Calculated properties

With r2SCAN, we obtain for Na2NpF8 (space group I4/mmm) a sizes of spin moments (with spin-orbit coupling, Np) of 0.85 μB and a net spin moment (with spin-orbit coupling) of 0.90 μB per formula unit.
Calculations on trirutile CoSb2O6 with r2SCAN+U yield a sizes of spin moments (with spin-orbit coupling, Co) of 2.61 μB.
Calculations on tetragonal NaPuF4 (space group P4/mmm, No. 123) with r2SCAN+U yield a sizes of spin moments (with spin-orbit coupling, Pu) of 4.30 μB.
With r2SCAN, we obtain for tetragonal La5Sc4Sn4 (space group I4/m, No. 87) a sizes of spin moments (with spin-orbit coupling, La) of 0.33 μB, a sizes of spin moments (with spin-orbit coupling, Sc) of 0.33 μB and a net spin moment (with spin-orbit coupling) of 6.12 μB per formula unit.
With r2SCAN+U, we obtain for rhombohedral RbTl2UBr6 (space group R3, No. 146) a sizes of spin moments (with spin-orbit coupling, U) of 2.68 μB and a net spin moment (with spin-orbit coupling) of 2.90 μB per formula unit.
Calculations on rhombohedral Bi2MgMnO6 (space group R3, No. 146) with r2SCAN+U yield a sizes of spin moments (with spin-orbit coupling, Mn) of 2.59 μB.
Calculations on Ba3Pa2PuAs6 (space group C2/m) with r2SCAN+rVV10 yield a sizes of spin moments (with spin-orbit coupling, Pa) of 0.15 μB, a sizes of spin moments (with spin-orbit coupling, Pu) of 4.66 μB and a net spin moment (with spin-orbit coupling) of 5.38 μB per formula unit.
Calculations on Sr2AgPtO6 (space group P21/c) with r2SCAN yield a sizes of spin moments (with spin-orbit coupling, Ag) of 0.51 μB, a sizes of spin moments (with spin-orbit coupling, Pt) of 0.47 μB, a sizes of spin moments (with spin-orbit coupling, O) of 0.25 μB and a net spin moment (with spin-orbit coupling) of 2.75 μB per formula unit.
Calculations on cubic Pu3Pb (space group Pm-3m, No. 221) with r2SCAN yield a sizes of spin moments (with spin-orbit coupling, Pu) of 5.39 μB, a sizes of spin moments (with spin-orbit coupling, Pb) of 0.22 μB and a net spin moment (with spin-orbit coupling) of 17.64 μB per formula unit.
Calculations on monoclinic Ni4Rh2Pt3 (space group C2/m, No. 12) with r2SCAN yield a sizes of spin moments (with spin-orbit coupling, Ni) of 0.98 μB, a sizes of spin moments (with spin-orbit coupling, Rh) of 0.73 μB, a sizes of spin moments (with spin-orbit coupling, Pt) of 0.39 μB and a net spin moment (with spin-orbit coupling) of 6.21 μB per formula unit.
With r2SCAN, we obtain for monoclinic Li2Y2NpS6 (space group C2/m, No. 12) a sizes of spin moments (with spin-orbit coupling, Np) of 2.76 μB.
Calculations on monoclinic HgPuBr6 (space group C2/m, No. 12) with r2SCAN+rVV10 yield a sizes of spin moments (with spin-orbit coupling, Pu) of 3.83 μB and a net spin moment (with spin-orbit coupling) of 3.87 μB per formula unit.
With r2SCAN+rVV10, we obtain for rhombohedral CsAmTe2 (space group R-3m, No. 166) a sizes of spin moments (with spin-orbit coupling, Am) of 6.01 μB, a sizes of spin moments (with spin-orbit coupling, Te) of 0.14 μB and a net spin moment (with spin-orbit coupling) of 5.89 μB per formula unit.
With r2SCAN+rVV10, we obtain for monoclinic Rb2YNpTe4 (space group P2/m, No. 10) a sizes of spin moments (with spin-orbit coupling, Np) of 3.69 μB.
With r2SCAN+U+rVV10, we obtain for RbTlVCl4 (space group I4mm) a sizes of spin moments (with spin-orbit coupling, V) of 2.46 μB.
Calculations on triclinic BaAgPb2F8 (space group P-1, No. 2) with r2SCAN yield a sizes of spin moments (with spin-orbit coupling, Ag) of 0.56 μB.